First-principles data

Calculations on layered lithium cobalt oxide with PBE+U yield a unit cell volume (hexagonal axes) of 99.97 Å³ and a number of atoms in the cell of 12.

Calculations on Hf3Ru3BP2 [P-62m] with PBEsol yield a unit cell volume of 126.3 Å³ and a number of formula units Z of 1.

Calculations on CdPbSeTe [No. 160] with PET-OMAD-S (machine-learned potential) yield a unit cell volume (hexagonal axes, 12 atoms) of 425.5 Å³.

With r²SCAN, we obtain for LiPbVO<sub>4</sub> [No. 43] a unit cell volume of 751.0 Å³ and a number of atoms in the cell of 56.

Calculations on Tl<sub>6</sub>SI<sub>4</sub> [No. 128] with r2SCAN+rVV10 yield a unit cell volume (22 atoms) of 801.9 Å³.

With r²SCAN, we obtain for Na<sub>2</sub>SnCl<sub>4</sub> [No. 74] a unit cell volume of 801.1 Å³ and a number of formula units Z of 4.

With r²SCAN, we obtain for Hf2WRu5B2 [P4/mbm] a unit cell volume of 269.8 Å³ and a number of atoms in the cell of 20.

Calculations on MoAs<sub>2</sub> [No. 194] with LDA yield a unit cell volume of 110.1 Å³ and a number of atoms in the cell of 6.